CaGeSiO5 (C2/c), Sb on Ge's site | HSE06 | (+/-) CTL above the VBM: 4.55 eV | (+/-) CTL below the CBM: 1.17 eV